Crystal & Symmetry & Case & Functional & Remark & Result \\
\hline
α-molybdenum diboride & P6/mmm & F incorporated on the B sublattice (F_{B}), site fraction 1/16 & r2SCAN+SOC & - & average DOS within approximately ±0.4 eV of the Fermi level 0.427 states/eV per atom \\
YIr2 on ZnO (0001) & - & - & r2SCAN with HSE06 band edges & this method failed its lab check & n-type Schottky barrier 0.49 eV; p-type Schottky barrier 2.01 eV \\
Y2Ni2Sn & Immm & - & DFT-PBEsol & - & calculated energy band gap 0.00 eV \\
MgHf2O5 & Cmcm & - & DFT (r2SCAN) & - & average linear thermal expansion coefficient at 100 K 1.6 ×10⁻⁶ K⁻¹; average linear thermal expansion coefficient at 200 K 4.1 ×10⁻⁶ K⁻¹; average linear thermal expansion coefficient at room temperature 5.4 ×10⁻⁶ K⁻¹; average linear thermal expansion coefficient at 400 K 6.2 ×10⁻⁶ K⁻¹; average linear thermal expansion coefficient at 500 K 6.6 ×10⁻⁶ K⁻¹; average linear thermal expansion coefficient at 700 K 7.0 ×10⁻⁶ K⁻¹ \\